Computed values

At the PBE level, KAuGeH in P3m1 shows a unit cell volume of 89.04 Å³ and a number of atoms in the cell of 4.
According to r2SCAN+U+rVV10, Mo2NCl7 in P-1 has a unit cell volume (40 atoms) of 1029 Å³ and a volume per atom of 25.72 Å³.